DFT results

Crystal  Theory  Remark  Result
amorphous Hf55Si36Ta9 oxide  r2SCAN+rVV10  a learned potential made the glass  harmonic vibrational heat capacity per unit mass at 100 K 0.138 J/(g K); harmonic vibrational heat capacity per unit mass at 150 K 0.205 J/(g K); harmonic vibrational heat capacity per unit mass at 200 K 0.259 J/(g K); harmonic vibrational heat capacity per unit mass at 250 K 0.302 J/(g K); harmonic vibrational heat capacity per unit mass at room temperature 0.335 J/(g K); harmonic vibrational heat capacity per unit mass at 400 K 0.382 J/(g K)
a-Al–Si–O (23.9 at.% Al, 13.4 at.% Si and 62.7 at.% O)  r2SCAN+rVV10  a learned potential made the glass  harmonic vibrational heat capacity per unit mass at 100 K 0.240 J/(g K); harmonic vibrational heat capacity per unit mass at 150 K 0.406 J/(g K); harmonic vibrational heat capacity per unit mass at 200 K 0.549 J/(g K); harmonic vibrational heat capacity per unit mass at 250 K 0.669 J/(g K); harmonic vibrational heat capacity per unit mass at room temperature 0.767 J/(g K); harmonic vibrational heat capacity per unit mass at 400 K 0.907 J/(g K)
a-Ta–Hf–Sc–O (12.1 at.% Ta, 11.8 at.% Hf, 8.9 at.% Sc and 67.2 at.% O)  r2SCAN+rVV10  a learned potential made the glass  harmonic vibrational heat capacity per unit mass at 100 K 0.133 J/(g K); harmonic vibrational heat capacity per unit mass at 150 K 0.200 J/(g K); harmonic vibrational heat capacity per unit mass at 200 K 0.253 J/(g K); harmonic vibrational heat capacity per unit mass at 250 K 0.293 J/(g K); harmonic vibrational heat capacity per unit mass at room temperature 0.323 J/(g K); harmonic vibrational heat capacity per unit mass at 400 K 0.361 J/(g K)
amorphous Si70B25Zr5 oxide  r2SCAN+rVV10  a learned potential made the glass  harmonic vibrational heat capacity per unit mass at 500 K 0.967 J/(g K); harmonic vibrational heat capacity per unit mass at 600 K 1.04 J/(g K)
a-GeTeSeS (atomic ratio Ge:Te:Se:S = 32:24:25:19)  r2SCAN+rVV10  a learned potential made the glass  harmonic vibrational heat capacity per unit mass at 100 K 0.207 J/(g K); harmonic vibrational heat capacity per unit mass at 150 K 0.250 J/(g K); harmonic vibrational heat capacity per unit mass at 200 K 0.272 J/(g K); harmonic vibrational heat capacity per unit mass at 250 K 0.285 J/(g K); harmonic vibrational heat capacity per unit mass at room temperature 0.293 J/(g K); harmonic vibrational heat capacity per unit mass at 400 K 0.301 J/(g K)
amorphous As31Ge27Te42  r2SCAN+rVV10  a learned potential made the glass  harmonic vibrational heat capacity per unit mass at 100 K 0.191 J/(g K); harmonic vibrational heat capacity per unit mass at 150 K 0.222 J/(g K); harmonic vibrational heat capacity per unit mass at 200 K 0.237 J/(g K); harmonic vibrational heat capacity per unit mass at 250 K 0.244 J/(g K); harmonic vibrational heat capacity per unit mass at room temperature 0.248 J/(g K); harmonic vibrational heat capacity per unit mass at 400 K 0.253 J/(g K)
a-Ti–Bi–O (18.5 at.% Ti, 17.8 at.% Bi and 63.7 at.% O)  r2SCAN+rVV10  a learned potential made the glass  harmonic vibrational heat capacity per unit mass at 500 K 0.401 J/(g K); harmonic vibrational heat capacity per unit mass at 600 K 0.413 J/(g K)
a-InGeTeSe (atomic ratio In:Ge:Te:Se = 13:48:12:27)  r2SCAN+rVV10  a learned potential made the glass  harmonic vibrational heat capacity per unit mass at 500 K 0.284 J/(g K); harmonic vibrational heat capacity per unit mass at 600 K 0.285 J/(g K)